Simulation summary

Calculations on CaZn2F6 (Aea2) with DFT (r2SCAN) yield a magnetic moment of 0.0 μB per atom.

Calculations on Ti2ZrC3 (P-3m1) with rev-vdW-DF2 yield a density of states within about 0.2 eV of the Fermi level of 0.150 states/eV per atom.

With r2SCAN+rVV10, we obtain for Zn3Al2Sb2Te3 (C2) a density of 5.09 g/cm³, an energy above competing phases of 27 meV/atom and a cohesive energy of 2.95 eV/atom.

Calculations on AlGeF5 (P2_1) with a switching path (energies and Berry phases in r2SCAN) yield an ideal switching field of 46.0 MV/cm.

Calculations on MgHgS2 (P-4m2) with DFT (r2SCAN) yield an elastic Debye temperature of 217.8 K.

With DFT (PBEsol), we obtain for NbFeSb (F-43m) a volume of 17 Å³ per atom.

With rev-vdW-DF2, we obtain for HfPdSe4 (P2/m) (-1.5% (100) biaxial strain) a volume of 22 Å³ per atom.

Calculations on MgZr2Br6 (P-3m1) with rev-vdW-DF2 yield a volume of 25 Å³ per atom.